DFT results

r2SCAN gives ordered Sr0.5Ca0.5PdZn in P-3m1, No. 164 a reflectance (450 nm) of 55 %, a reflectance (550 nm) of 64 %, a reflectance (633 nm) of 60 % and a reflectance (650 nm) of 59 %. r2SCAN predicts that Ta5RuPt4 in P4/mmm, No. 123 has a reflectance (450 nm) of 55 %, a reflectance (550 nm) of 59 %, a reflectance (633 nm) of 61 % and a reflectance (650 nm) of 61 %. r2SCAN predicts that Lu3Pt4 in R-3 has a reflectance (450 nm) of 49 %, a reflectance (550 nm) of 55 %, a reflectance (633 nm) of 55 % and a reflectance (650 nm) of 56 %. r2SCAN predicts that Ga6Al in P4/nbm, No. 125 has a reflectance (450 nm) of 85 %, a reflectance (550 nm) of 85 %, a reflectance (633 nm) of 85 % and a reflectance (650 nm) of 85 %. r2SCAN gives BaSrSnGe in Amm2 a reflectance (450 nm) of 45 %, a reflectance (550 nm) of 42 %, a reflectance (633 nm) of 43 % and a reflectance (650 nm) of 42 %. r2SCAN gives PdPtCu4 in F-43m, No. 216 a reflectance (450 nm) of 64 %, a reflectance (550 nm) of 61 %, a reflectance (633 nm) of 67 % and a reflectance (650 nm) of 66 %. r2SCAN gives ordered Hf0.5Zr1.5S3 in C2/m, No. 12 a reflectance (450 nm) of 21 %, a reflectance (550 nm) of 27 %, a reflectance (633 nm) of 43 % and a reflectance (650 nm) of 46 %. r2SCAN predicts that Ag2HfSn in P4/mmm, No. 123 has a reflectance (450 nm) of 46 %, a reflectance (550 nm) of 50 %, a reflectance (633 nm) of 45 % and a reflectance (650 nm) of 45 %.